First-principles data

Task: estimate the PBEsol result for VHf2NbC4 (space group Pmmm).
Answer: cell volume (8 atoms) 88.65 Å³ and volume per atom 11.08 Å³

Q: What does r²SCAN give for MgCo₂Ge₂ (space group I4/mmm)?
A: The cell volume is 147.0 Å³ and the number of atoms in the cell is 10.

Task: estimate the PBEsol result for copper(II) hexafluorozirconate (space group C2/m).
Answer: cell volume (Z = 2) 256.2 Å³

Task: estimate the r²SCAN result for Pa₃Al (space group I4/mmm).
Answer: cell volume 182.0 Å³ and number of atoms in the cell 8

Q: What does PET-OMat-S (machine-learned potential) give for boron subphosphide (space group R3̄m)?
A: The cell volume (hexagonal axes) is 368.1 Å³ and the number of atoms in the cell is 42.

Q: What does PBEsol give for IrNi (space group R3̄m)?
A: The cell volume (hexagonal axes) is 74.58 Å³ and the number of formula units Z is 3.

Q: What does PBEsol give for Ca3Ag2Zn (space group Cmmm)?
A: The cell volume (12 atoms) is 287.2 Å³ and the volume per atom is 23.93 Å³.

Task: estimate the PET-OMAD-S (machine-learned potential) result for GeTiCSn (space group Pmm2).
Answer: cell volume 76.13 Å³ and number of formula units Z 1